Simulation summary

rMS-RPBEl predicts that Pb3Cd2S5 (R-3m, No. 166) has a hole mass (harmonic mean over directions) of 0.585 m_e.